Simulation summary

## CaNiF3 (Pm-3m)
AM05 results
DOS within ~0.2 eV of EF: 0.371 states/eV per atom
spin polarization near EF: -80.82 %
max. atomic spin moment ms: 1.102 μB

## KCdBi (P4/nmm, #129)
r2SCAN+rVV10 results
V/N: 33.0 Å3/atom

## GaAlP₂ (P3m1, #156), (0001) biaxial strain, ε = +2%
PET-OMat-S+D3(BJ) (machine-learned potential) results
V/N: 20.9 Å3/atom

## CsLiCd3S4 (R3m)
r2SCAN results
mass density: 4.34 g/cc
E_hull (compound itself excluded from the hull): 42 meV per atom

## Sn2Ge3SeTe4 (Cm), (010) surface, 6.3 Å film
r2SCAN results
remark: doubtful: the k-mesh, or the interpolation on it, may be too coarse
conduction band minimum below the vacuum level: 4.17 eV

## PbZnF6 (R-3), (01-12) surface, against: GaN
r2SCAN+rVV10 results
surface ionisation energy I at the semilocal level: 10.24 eV
surface EA (semi-local DFT): 7.71 eV

## ZrTa₂Te₆ (P3̄1m, #162)
r2SCAN+D4 results
net magnetic moment μ: 0.00 μ_B/atom

## CaTiBr₆ (R3, #146)
rev-vdW-DF2 results
net magnetic moment μ: 0.00 μ_B/atom

## Cs3NaF4 (Pm-3m)
PBE results
remark: doubtful
hole effective mass mh* harmonically averaged over directions: 1.855 m0

## Y₂TcRu₂Al (C2/m, #12)
PBEsol results
mass density: 7.93 g/cc
DOS at the Fermi level: 0.79 per eV per atom

## InLiO (P4/mmm, #123), neutral point defect Inᵢ, 24-atom simulation cell, with respect to the elemental phases
MACE-MPA-0 (machine-learned potential) results
E_form: 0.20 eV

## BaSrF4 (P4/mmm)
GLLB-SC results
theoretical VBM–CBM gap: 12.16 eV

## YSb (P6₃/mmc, #194)
r2SCAN+rVV10 results
mass density: 4.79 g/cc
E_hull (compound itself excluded from the hull): 286 meV per atom
cohesive energy: 4.69 eV per atom
DOS at the Fermi level: 0.04 per eV per atom
measured: YSb (Fm-3m): density = 5.97 g/cm³ (298 K), cohesive energy = 911 kJ/mol (heats of formation)

## Cd2HfSnO6 (R3)
HSE06@PBE results
theoretical VBM–CBM gap: 2.97 eV

## Lu3S4 (I4/mmm)
r2SCAN results
ΔEf: -2.25 eV per atom

## NiSi₃P₄ (I4̄2m, #121), +2% biaxial strain in (001), no Poisson relaxation
PET-MAD-S 1.6+D3(BJ) (machine-learned potential) results
strain energy: 9.103 meV per atom
average in-plane normal stress (+ tensile, − compressive): 4.077 GPa

## CsAsF6 (F-43m)
r2SCAN results
mass density: 2.88 g/cc
E_hull (compound itself excluded from the hull): 28 meV per atom
cohesive energy: 3.74 eV per atom

## AgFeO₃ (Pm3̄m, #221)
r2SCAN results
net magnetic moment μ: 0.87 μ_B/atom

## Ba₄Fe₃HfO₁₂ (Im3̄, #204)
r2SCAN results
energy gain ΔE of the spin-spiral (SS) state vs. the lowest collinear state: 0.0 meV per magnetic atom
spin-spiral twist rate q: 0 ° per nm
deviation from collinearity of the nearest mutually rotated spins in the spin spiral: 0.00 degrees
portion of the energy cost of twisting the magnetic order offset by frustrated couplings: 90 %

## CuCl (Pnnm, #58)
r2SCAN+rVV10 results
mass density: 4.42 g/cc
cohesive energy: 3.29 eV per atom
measured: CuCl (F-43m): cohesive energy = 143 kcal/mol, or 3.1 eV per atom (four-coordinate structure); CuCl (phase not stated): density = 4.14 g/cm³ (cubic crystals)

## CaO (Pm-3m)
r2SCAN+rVV10 results
mass density: 3.85 g/cc
E_hull (compound itself excluded from the hull): 461 meV per atom
cohesive energy: 5.35 eV per atom
measured: CaO (Fm-3m): cohesive energy = 5.504 eV per atom (atomization enthalpy from thermochemical formation enthalpies); CaO (cubic, Fm-3m): density = 3.4 g/cm³ (293 K)

## Pb₂TiTeO₆ (P4mm, #99)
r2SCANh results
theoretical minimum direct band gap: 3.85 eV
mass density: 7.48 g/cc
E_hull (compound itself excluded from the hull): 72 meV per atom

## SrFI (P4/nmm)
LDA results
V/N: 24.5 Å3/atom

## GeSiO₄(100) (Cmmm, #65), 6.1 Å slab
r2SCAN results
theoretical smallest valence-to-conduction band gap at the same k-point: 4.125 eV

## O1-LiTiS₂(011̄1)
PBE results
surface energy γ: 0.48 J/m2

## BaZn2BiSb (Pnma)
r2SCAN+D3 results
mass density: 7.03 g/cc
E_hull (compound itself excluded from the hull): 17 meV per atom

## YCuOTe (P4/nmm)
PBE results
mass density: 6.50 g/cc
E_hull (compound itself excluded from the hull): 44 meV per atom
cohesive energy: 5.13 eV per atom

## PbBiO4 (P312)
r2SCAN results
V/N: 15.4 Å3/atom

## KBaPbNbO₆ (F4̄3m, #216)
PBEsol results
εs: 36.7

## LaNi₂SbO₆ (P6₃/m, #176), compare: mixture
PBE results
volume per atom (PBE): 13.68 Å3/atom
energy of formation calculated with the PBE functional: -1.645 eV per atom
largest local magnetic moment in PBE: 1.51 μB

## Rb₂NaYCl₆ (Fm3̄m, #225)
r2SCAN+rVV10 results
net magnetic moment μ: 0.00 μ_B/atom

## Ga₄P₅H₃ (P1, #1)
HSE06 results
theoretical VBM–CBM gap: 2.40 eV